DFT results

## BiSn4PTe4 (space group No. 8)
r2SCAN results
volume: 31.1 Å³/atom

## orthorhombic Sr2Sn (001)/orthorhombic Bi2MoO6 (110) junction
r2SCAN+rVV10 with HSE06 band edges results
valence offset (film less substrate): 3.17 eV
conduction offset (film less substrate): 0.65 eV

## Y3Si2O8Cl(100) surface (space group No. 62), outermost layer YO2, subsurface 2 O, from the bulk band edges
HSE06 results
surface ionization energy: 7.60 eV

## Zn4GeTe5 (space group No. 82), hydrogen interstitial
the study of a defect in HSE06 (with r2SCAN+rVV10's lattice and size correction) results
defect's donor level by HSE06, below the conduction-band bottom: 1.60 eV
defect's acceptor level by HSE06, above the valence-band top: 0.49 eV
defect's deepest level by HSE06, from the nearer band edge: 0.49 eV
formation energy of interstitial H⁺ at the valence-band top, from H2 gas, by HSE06: 1.28 eV

## Na6LiCd (space group No. 12), Li 1s, reference: lithium, in space group 229
r2SCAN results
binding energy from the Fermi level: 55.48 eV
binding energy shift: 0.78 eV
initial state part of the shift: 0.78 eV
screening part of the shift: -0.01 eV

## Ga7AlN6P2 (space group P3m1), Sn substituting for P (next to 1 Al and 3 Ga), 1 in 8
r2SCAN results
density of states within about 0.4 eV of the Fermi level: 0.070 states/eV per atom

## Li2AgSb (space group F-43m)
r2SCAN results
electrons per atom (filled shells, Ag 4d): 9.9
band centre from the valence band top (filled shells, Ag 4d): -5.62 eV
electrons per atom (filled shells, Sb 5s): 1.7
band centre from the valence band top (filled shells, Sb 5s): -10.11 eV
electrons per atom (filled shells, Sb 5p): 4.6
band centre from the valence band top (filled shells, Sb 5p): -3.24 eV

## La3PtSi3 (space group No. 44)
r2SCAN results
remark: the magnetic order is undecided
largest atomic moment: 0.10 μB
magnetisation: 0.04 T
size of the spin polarisation at Fermi level: 23 %